First-principles data

orthorhombic TiV14W (Cmmm, no. 65) was studied in r²SCAN, where its volume magnetization μ_0M equals 0.073 T and its Fermi-level spin polarization equals 5 %.
Within r²SCAN, monoclinic CrPd8Au2 (C2/m, no. 12) is found to have a volume magnetization μ_0M of 0.18 T and a Fermi-level spin polarization of 49 %.